{"formula": "Ga7BN8", "sg": "Cm", "case": "(021)-oriented surface, outermost layer Ga3BN4, subsurface Ga4N3 and, on the other side, outermost layer N, subsurface Ga4N3", "xc": "r²SCAN", "averaged surface energy E_surf [J/m²]": 1.57, "height of occupied surface states above the valence-band maximum (VBM) [eV]": 0.16, "empty surface state depth below E_C [eV]": 0.42, "azimuthally averaged mean surface stress (tensile > 0) [N/m]": -1.1}
{"formula": "Ba4P2ClBr", "sg": "P2/m", "xc": "GAM", "remark": "doubtful", "hole eff. mass (directional harmonic avg.) [m_e]": 1.833}
{"formula": "C5H5BrClN", "sg": "Pca21", "xc": "r²SCAN+rVV10", "nearest-neighbour bond length d(H–N) [Å]": 1.07, "nearest-neighbour bond length d(C–H) [Å]": 1.08, "nearest-neighbour bond length d(C–N) [Å]": 1.34, "nearest-neighbour bond length d(C–Br) [Å]": 1.88, "nearest-neighbour bond length d(H–Cl) [Å]": 1.92}
{"formula": "Ta2Ni2Ir", "sg": "P4/mbm", "xc": "r²SCAN", "absolute value of the nuclear quadrupole coupling constant of tantalum [MHz]": 386, "V_zz at the Ni nucleus [×10²¹ V/m²]": 7.73, "EFG asymmetry parameter η at the Ni site": 0.18}
{"formula": "Hf2TaS4Se2", "sg": "C2/m", "case": "nanosheet, 4 layers", "xc": "r²SCAN+D3(BJ)", "vacuum work function [eV]": 5.2}
{"formula": "KFeCr2O8", "sg": "P-3", "xc": "r²SCAN+U", "ΔE_f [eV atom⁻¹]": -1.8}
{"formula": "ordered Cd0.5Zn0.5S2C2N2", "sg": "I-4", "xc": "r²SCAN", "V_zz at the S nucleus [×10²¹ V/m²]": 20.9, "EFG asymmetry parameter η at the S site": 0.51, "absolute value of the nuclear quadrupole coupling constant of sulfur [MHz]": 35.0, "frequency of the uppermost S NQR line [MHz]": 18.3}
{"formula": "Y8BTe4S3", "sg": "R-3m", "xc": "r²SCAN+rVV10", "remark": "metallic, and in good metals electrons carry most of the heat", "K/μ": 1.54, "longitudinal wave speed c_L [km s⁻¹]": 5.12, "transverse sound velocity [km s⁻¹]": 3.02, "Debye velocity [km s⁻¹]": 3.35, "Debye temperature (Θ_D) [K]": 343, "glass limit of κ_lat [W/m-K]": 0.73}